Calculated properties

| crystal | symmetry | method | intraband plasma frequency [eV] | √⟨v_F²⟩ [×10⁵ m/s] | resistivity–mean free path product (ρλ) [×10⁻¹⁶ Ω m²] | lowest free-carrier plasma energy [eV] | maximum plasma frequency [eV] | ρ0λ along the best axis [×10⁻¹⁶ Ω m²] |
|---|---|---|---|---|---|---|---|---|
| tetragonal CaPd₂Au | P4/mmm | r2SCAN | 5.29 | 8.12 | 15.3 | 5.09 | 5.67 | 14.5 |
| hexagonal Zr₃Cu₄Ge₂ | P6̄2m | r2SCAN | 2.09 | 2.68 | 33.3 | 2.04 | 2.19 | 32.8 |
| Mg7Al3 | C2/m | r2SCAN | 6.83 | 10.0 | 11.2 | 6.29 | 7.38 | 9.58 |
| Ta2Ni3Zn | P63/mmc | r2SCAN | 2.94 | 2.40 | 15.5 | 2.91 | 2.99 | 13.5 |
| Ag2SbS3 | Immm | r2SCAN | 3.61 | 5.02 | 20.2 | 2.41 | 4.95 | 11.6 |
| trigonal Ba₃Bi₂MnO₉ | P3̄m1 | r2SCAN+U | 1.59 | 4.33 | 94.0 | 1.56 | 1.60 | 87.9 |
| tetragonal Sc₂MgNi₂ | P4/mbm | r2SCAN | 3.92 | 3.48 | 12.9 | 2.78 | 4.38 | 11.1 |
| orthorhombic MnAlP | Pnma | r2SCAN | 2.57 | 3.91 | 30.2 | 2.06 | 2.93 | 24.5 |